Simulation summary

Formula; Space group; System; observed; Method; Remark; Result
CdMn3Se2Te2; R3m; at 2 GPa; -; BEEF-vdW; not the ground state; net magnetic moment μ 1.9 μB/atom
MgPdSn2; Cmcm; -; -; DFT-r2SCAN; -; "spectral reflectance R(λ) at 450 nm 64 %; spectral reflectance R(λ) at 550 nm 63 %; spectral reflectance R(λ) at 633 nm 63 %; spectral reflectance R(λ) at 650 nm 64 %"
Zn4TeSe3; P-43m; Fe_Zn, Δμ at the growth limit of lowest defect ΔHf; -; r²SCAN+rVV10 with HSE06 band edges; -; "formation energy (charge +1, Fermi level at VBM) -0.20 eV; formation energy (charge 0, Fermi level at VBM) 0.37 eV; formation energy (charge -1, Fermi level at VBM) 2.43 eV"
amorphous Ti–Si–O (30 at.% Ti, 3.3 at.% Si and 66.7 at.% O); -; -; -; r²SCAN+rVV10; a learned potential made the glass; "mean Born charge of O -2.57 e; mean Born charge of Si 4.05 e; mean Born charge of Ti 5.26 e"
CuAl2Se4; I-42m; -; -; DFT-r2SCAN; -; "energy width ΔE of the hyperbolic window 0.47 eV; mean imaginary part of the interband dielectric function from 800 to 2500 nm 2.5"
Hf4C3N; R-3m; -; -; DFT-r2SCAN; -; "crystal density 12.91 g/cm³; signed distance to the hull of all other phases (positive above) 9 meV per atom; E_coh per atom 8.03 eV per atom; Fermi-level density of states 0.14 per eV per atom"
orthorhombic Sr2Ge; Pnma; in the unit cell of Sr2Si; -; DFT-r2SCAN; -; CBM effective mass 0.25 m0
BaReF8; P4/nmm; -; -; r²SCAN shifted to the HSE06 gap; -; "threshold energy for direct absorption of 1 per micrometer 3.32 eV; calculated optical absorption onset relative to Eg 0.01 eV; threshold energy for direct absorption of 10 per micrometer 6.34 eV; direct absorption coefficient at 589 nm 0.00 per μm; ideal PCE at 0.5 μm absorber thickness (direct transitions only) 0.4 %"
Zr2TaTe6; C2/m; isolated sheet, 2-layer; -; r²SCAN+D3(BJ); -; energy of cleavage 0.4 J m⁻²
KNpF6; Fm-3m; -; -; DFT-r2SCAN; -; ΔEf -3.5 eV per atom
Mn4Fe2PbSn; P-4m2; -; -; SevenNet-l3i5 (machine-learned potential); "not the ground state; doubtful: it relaxed to a cell whose proportions differ from the given one's by over 8%"; ΔEf 0.3 eV per atom
SrMgBe2F8; C2/m; -; -; DFT-r2SCAN; -; CBM effective mass 0.62 m0
langbeinite-type Cs2Mg2W3O12; -; -; -; DFT-r2SCAN; -; "elastic stiffness constant C11 88.4 GPa; elastic stiffness constant C12 21.1 GPa; elastic stiffness constant C44 28.5 GPa"
Fe5Si3O12; Cc; -; -; r²SCAN+U and HSE06; -; maximum polar-mode LO frequency ωLO 1013 cm⁻¹
Nb4C2SiGe; P-6m2; O substituting for C, 1 in 8; -; DFT-HSE06; -; density of states within about 0.4 eV of the Fermi energy 0.307 states/eV per atom
Sc2PtAg; Fm-3m; -; -; DFT-r2SCAN; -; calculated VBM–CBM gap 0.0 eV
InAl3P4; P-43m; (100)-oriented surface, terminated by a half layer of InAl, with 2 P beneath, from the bulk band edges; -; DFT-r2SCAN; -; E_vac − E_CBM 3.7 eV
Rb2AgI3; Pnma; -; density = 4.23 g/cm³ (K2AgI3 type, single crystal, measured density); r²SCAN+rVV10; -; "shear elastic modulus 6.7 GPa; E 17.6 GPa; Poisson's ratio 0.30; crystal density 4.47 g/cm³; bulk modulus −V(∂P/∂V) 15.0 GPa; A^U 0.49"
TiCr2Mn; F-43m; -; -; DFT-r2SCAN; -; min. optical phonon freq. at Γ (imag. as negative) 264.0 cm⁻¹
CoPt6Ga; P4/mmm; -; -; DFT-r2SCAN; -; "bare plasma frequency ωpl 4.55 eV; √⟨v_F²⟩ 3.93 ×10⁵ m/s; ρλ 9.95 ×10⁻¹⁶ Ω m²; minimum plasma frequency 3.62 eV; largest principal value of ωp 4.96 eV; ρ0λ along the best axis 8.56 ×10⁻¹⁶ Ω m²"
CsRb2WCl8; P-1; -; -; DFT-HSE06; -; calculated VBM–CBM gap 1.3 eV
C8H10BaN4O8; P-1; -; -; r²SCAN+rVV10 shifted to the HSE06 gap; -; "long-wavelength refractive index 1.74; high-frequency dielectric constant 3.04; index of refraction n for 589 nm light 1.78; long-wavelength Δn 0.417; birefringence at 589 nm 0.470; νd 27"
Ti4CrAl3; P4/mmm; -; -; DFT-r2SCAN; -; net magnetic moment μ 0.0 μB/atom
film of Rh2Ge on CdZnTe2(001); -; -; -; DFT-r2SCAN; -; specific interface energy γi 1.05 J m⁻²
Zn2Al2S5; P21; -; -; DFT-r2SCAN; -; "electron mass parallel to the b-axis 0.28 m0; me* (8° from [100]) 0.31 m0; electron effective mass in a direction tilted 8 degrees from the perpendicular to the ab plane 0.33 m0"
Pm-3m RuAl(110) on Aea2 Si2CN4(100); -; -; -; r²SCAN+rVV10; this method failed a lab check: work of separation; separation work 1.71 J m⁻²
V2WRh9; R-3m; -; -; DFT-r2SCAN; metallic, and in good metals electrons carry most of the heat; "B/G 1.89; longitudinal sound velocity 6.33 km s⁻¹; transverse sound velocity 3.53 km s⁻¹; Debye-averaged speed of sound 3.93 km s⁻¹; Debye temperature 489 K; glass limit of κ_lat 1.3 W m-1 K-1"
BaGeTeO6; P312; -; -; DFT-r2SCAN; -; calculated VBM–CBM gap 3.9 eV
Sc2FeRu; P4/mmm; -; -; WC; doubtful: it includes the strain energy of another functional's geometry; ScFe–ScRu mixing energy (Pm-3m endmembers as reference) 1.220 meV per atom
ZrNiRuGa; F-43m; -; -; DFT-r2SCAN; -; "average QTAIM charge of Zr 1.55 e; average QTAIM charge of Ni -0.51 e; average QTAIM charge of Ru -1.15 e; average QTAIM charge of Ga 0.10 e"
F-43m ScAuSn(110) on a Fd-3m La2Hf2O7(110) substrate; -; -; -; r²SCAN+rVV10; -; "separation work 0.94 J m⁻²; shortest nearest-neighbour distance across the interface 1.96 Å; interfacial dipole energy 1.35 eV"
2H-CuCrO2; -; evaluated at temperature T = 300 K; -; r²SCAN+U; -; "a-axis lattice thermal conductivity of a single 100 nm grain 26 W m-1 K-1; grain-interior phonon thermal conductivity parallel to b at 100 nm grain size 26 W m-1 K-1; lattice thermal conductivity along the c axis within a single 100 nm grain 33 W m-1 K-1"